Calculated properties

SnTe3 [P4/mmm, tetragonal] by SCAN (remark: doubtful) -> near-Fermi-level density of states (DOS, window half-width ≈ 0.2 eV) 0.497 states/eV per atom, average v_F 9.717 10⁵ m/s
CaTi2O5 [P-1] by r²SCAN -> median of the energy distribution of optical transitions 6.893 eV
amorphous Ge17Sb27Se56 by r2SCAN with HSE06's shift (remark: a learned potential made the glass) -> index of refraction at 1550 nm 3.366
CaC12 [P6/mmm, hexagonal] by r2SCAN+rVV10 -> elastic modulus c11 901 GPa, elastic modulus c12 115 GPa, elastic modulus c13 20.2 GPa, elastic modulus c33 68.5 GPa, elastic modulus c44 5.4 GPa